crystal  symmetry  method  remark  position of the strongest Raman peak above 50 cm⁻¹ [cm^-1]
MnCoSi4  Cmce  DFT (r2SCAN)  with a line 92% as strong at 169 cm⁻¹  350